Computed values

SiO2 (001) [P41212]/monoclinic Zn3Mo2O9 (10-2) interface by r2SCAN+rVV10 with HSE06 band edges => VBO (SiO2 − Zn3Mo2O9) -0.992 eV, CBO (SiO2 − Zn3Mo2O9) 2.16 eV
B3 AlSb (110)/orthorhombic Sc2Se3 (001) interface by r2SCAN+rVV10 with HSE06 band edges => VBO (AlSb − Sc2Se3) 0.22 eV, CBO (AlSb − Sc2Se3) 0.52 eV
Fm-3m NiO(100) on F-43m GaAs(100) by r2SCAN+rVV10 with HSE06 band edges => VBO (NiO − GaAs) -1.92 eV, CBO (NiO − GaAs) 1.40 eV
hexagonal MoSe2 (0001)/orthorhombic LaRhO3 (110) interface by r2SCAN+rVV10 with HSE06 band edges => VBO (MoSe2 − LaRhO3) -0.02 eV, CBO (MoSe2 − LaRhO3) -0.77 eV